crystal & space group & functional & remark & total spin moment [μB/formula unit] \\
\hline
Al$_2$AgCuCo$_4$ & Cmmm & r2SCAN meta-GGA & another spin order may be lower & 6.15 \\